Simulation summary

Crystal & Symmetry & Method & Remark & Result \\
\hline
monoclinic FMoO₄Tm & P2₁/c & DFT-r2SCAN & - & elastic stiffness constant C46 4.7 GPa \\
monoclinic Cu₂S₅Sb₂ & C2/m & r2SCAN+rVV10 & - & elastic stiffness constant C44 28.7 GPa; elastic stiffness constant C55 10.3 GPa; elastic stiffness constant C66 7.0 GPa; elastic stiffness constant C15 0.6 GPa; elastic stiffness constant C25 -2.7 GPa; elastic stiffness constant C35 -9.1 GPa \\
monoclinic AuBiS₂ & Cm & r2SCAN+rVV10 & - & elastic stiffness constant C46 3.3 GPa \\
TaRu3 & Imm2 & DFT-r2SCAN & - & elastic stiffness constant C11 467 GPa; elastic stiffness constant C12 174 GPa; elastic stiffness constant C13 216 GPa; elastic stiffness constant C22 552 GPa; elastic stiffness constant C23 191 GPa; elastic stiffness constant C33 494 GPa \\
hexagonal GaPd₂Zr & P6₃/mmc & DFT-r2SCAN & - & elastic stiffness constant C11 241 GPa; elastic stiffness constant C12 138 GPa; elastic stiffness constant C13 107 GPa; elastic stiffness constant C33 257 GPa; elastic stiffness constant C44 40.3 GPa \\
monoclinic Au₂FeO₆Sc & C2/c & r2SCAN+U & - & elastic stiffness constant C44 23.4 GPa; elastic stiffness constant C55 63.3 GPa; elastic stiffness constant C66 74.8 GPa; elastic stiffness constant C15 76.1 GPa; elastic stiffness constant C25 9.3 GPa; elastic stiffness constant C35 16.3 GPa \\
monoclinic Co₂Ni₈Pt & C2/m & DFT-r2SCAN & - & elastic stiffness constant C44 151 GPa; elastic stiffness constant C55 79.9 GPa; elastic stiffness constant C66 144 GPa; elastic stiffness constant C15 -22.3 GPa; elastic stiffness constant C25 -10.5 GPa; elastic stiffness constant C35 27.8 GPa \\
tetragonal BaGe₂IrRh & I-4m2 & DFT-r2SCAN & - & elastic stiffness constant C11 174 GPa; elastic stiffness constant C12 67.4 GPa; elastic stiffness constant C13 49.4 GPa; elastic stiffness constant C33 69.1 GPa; elastic stiffness constant C44 46.5 GPa; elastic stiffness constant C66 77.3 GPa \\
triclinic Ca₇Mn₆O₂₃SrTi₂ & P1 & r2SCAN+U & - & elastic stiffness constant C24 -0.6 GPa; elastic stiffness constant C25 1.5 GPa; elastic stiffness constant C26 0.4 GPa; elastic stiffness constant C34 -2.3 GPa; elastic stiffness constant C35 -1.8 GPa; elastic stiffness constant C36 -8.8 GPa \\
tetragonal FeMgRh₂ & P4/mmm & DFT-r2SCAN & - & elastic stiffness constant C11 267 GPa; elastic stiffness constant C12 126 GPa; elastic stiffness constant C13 114 GPa; elastic stiffness constant C33 224 GPa; elastic stiffness constant C44 97.9 GPa; elastic stiffness constant C66 98.0 GPa \\
La2IrZn2 & C2/m & DFT-r2SCAN & - & elastic stiffness constant C44 29.3 GPa; elastic stiffness constant C55 24.8 GPa; elastic stiffness constant C66 15.7 GPa; elastic stiffness constant C15 -0.7 GPa; elastic stiffness constant C25 5.9 GPa; elastic stiffness constant C35 3.6 GPa \\
rhombohedral F₆SrTi & R-3 & DFT-r2SCAN & - & elastic stiffness constant C15 -7.5 GPa \\
monoclinic EuHO₅S & P2₁/c & DFT-r2SCAN & - & elastic stiffness constant C11 133 GPa; elastic stiffness constant C12 45.8 GPa; elastic stiffness constant C13 75.4 GPa; elastic stiffness constant C22 154 GPa; elastic stiffness constant C23 61.1 GPa; elastic stiffness constant C33 84.7 GPa \\
Sc2ZrN & Immm & DFT-r2SCAN & elastically unstable & elastic stiffness constant C44 80.8 GPa; elastic stiffness constant C55 -9.1 GPa; elastic stiffness constant C66 78.5 GPa \\
tetragonal CaNiPdSi₂ & I-4m2 & DFT-r2SCAN & - & elastic stiffness constant C11 183 GPa; elastic stiffness constant C12 64.1 GPa; elastic stiffness constant C13 88.5 GPa; elastic stiffness constant C33 187 GPa; elastic stiffness constant C44 64.6 GPa; elastic stiffness constant C66 39.9 GPa \\
monoclinic As₂BiSb & Pm & r2SCAN+rVV10 & - & elastic stiffness constant C11 56.5 GPa; elastic stiffness constant C12 46.9 GPa; elastic stiffness constant C13 16.7 GPa; elastic stiffness constant C22 112 GPa; elastic stiffness constant C23 16.1 GPa; elastic stiffness constant C33 119 GPa \\
Sr(OH)Br & C2/m & DFT-r2SCAN & - & elastic stiffness constant C11 40.8 GPa; elastic stiffness constant C12 16.1 GPa; elastic stiffness constant C13 21.0 GPa; elastic stiffness constant C22 58.5 GPa; elastic stiffness constant C23 23.0 GPa; elastic stiffness constant C33 41.8 GPa \\
orthorhombic MnP₂ & Pnnm & DFT-r2SCAN & - & elastic stiffness constant C11 345 GPa; elastic stiffness constant C12 53.2 GPa; elastic stiffness constant C13 68.4 GPa; elastic stiffness constant C22 379 GPa; elastic stiffness constant C23 4.4 GPa; elastic stiffness constant C33 153 GPa \\
triclinic AlBi₂BrCl₄Se₂ & P-1 & r2SCAN+rVV10 & - & elastic stiffness constant C45 0.4 GPa; elastic stiffness constant C46 -2.0 GPa; elastic stiffness constant C56 -1.6 GPa \\
monoclinic NaSb & P2₁/c & r2SCAN+rVV10 & - & elastic stiffness constant C46 0.7 GPa \\
cubic InZr₃ & Pm-3n & DFT-r2SCAN & - & elastic stiffness constant C11 193 GPa; elastic stiffness constant C12 54.9 GPa; elastic stiffness constant C44 45.5 GPa \\
tetragonal BCuF₅ & P4/n & DFT-r2SCAN & - & elastic stiffness constant C11 54.0 GPa; elastic stiffness constant C12 52.3 GPa; elastic stiffness constant C13 11.9 GPa; elastic stiffness constant C33 216 GPa; elastic stiffness constant C44 23.3 GPa; elastic stiffness constant C66 13.1 GPa \\
cubic AlHfRu₂ & Fm-3m & DFT-r2SCAN & - & elastic stiffness constant C11 343 GPa; elastic stiffness constant C12 145 GPa; elastic stiffness constant C44 81.2 GPa \\
triclinic C₇H₇N₅O₂S & P-1 & r2SCAN+rVV10 & - & elastic stiffness constant C24 -4.0 GPa; elastic stiffness constant C25 0.2 GPa; elastic stiffness constant C26 -2.8 GPa; elastic stiffness constant C34 1.4 GPa; elastic stiffness constant C35 4.0 GPa; elastic stiffness constant C36 0.0 GPa \\